Within r²SCAN+D3(BJ), trigonal ZrTi2Se6 [P-31m] is found to have a unit cell volume (9 atoms) of 208.2 Å³ and a volume per atom of 23.13 Å³. Within DFT (LDA), tetragonal GaAl6P7 [I-4m2] is found to have a unit cell volume (Z = 2) of 562.6 Å³. tetragonal ScB2C2 [I4/mcm] was studied in DFT-PBEsol, where its unit cell volume equals 177.5 Å³ and its number of atoms in the cell equals 20. cubic KSrHgBi [F-43m] was studied in r²SCAN+rVV10, where its unit cell volume (16 atoms) equals 535.4 Å³ and its volume per atom equals 33.46 Å³. Within rev-vdW-DF2, orthorhombic InAl3AsSb3 [Amm2] is found to have a unit cell volume of 478.6 Å³, a number of formula units Z of 2 and a volume per atom of 29.91 Å³. Within rigid-ion Morse (force field), orthorhombic Mg2GeO4 [Cmc2_1] is found to have a unit cell volume (28 atoms) of 269.6 Å³. Within DFT-r2SCAN, Li3Zn2Sn4 [P63/mmc] is found to have a unit cell volume (18 atoms) of 389.5 Å³ and a volume per atom of 21.64 Å³. cubic TiNH [F-43m] was studied in PET-OMat-S (machine-learned potential), where its unit cell volume (12 atoms) equals 101.8 Å³ and its volume per atom equals 8.483 Å³. Within DFT-r2SCAN, hexagonal ZnS [P6_3mc] is found to have a unit cell volume of 547.3 Å³ and a number of formula units Z of 14. Within r²SCAN+rVV10, rhombohedral Na2PbSn [R3m] is found to have a unit cell volume (hexagonal axes, Z = 3) of 366.7 Å³. MgZnGe [P63/mmc] was studied in optB88-vdW, where its unit cell volume (6 atoms) equals 115.3 Å³. Within r²SCAN+rVV10, tetragonal NaBiS2 [P4_12_12] is found to have a unit cell volume of 374.9 Å³ and a number of atoms in the cell of 16. L10 NiPd was studied in PET-OMat-S (machine-learned potential), where its unit cell volume (2 atoms) equals 26.34 Å³. Within r²SCAN+rVV10, MgSb2 [P21/c] is found to have a unit cell volume of 846.5 Å³ and a number of atoms in the cell of 24. Within PET-OMat-S (machine-learned potential), WGeO4 [P4/mmm] is found to have a unit cell volume (6 atoms) of 60.88 Å³. rhombohedral MgHg5S6 [R32] was studied in DFT-PBEsol, where its unit cell volume (hexagonal axes) equals 886.4 Å³ and its number of formula units Z equals 3.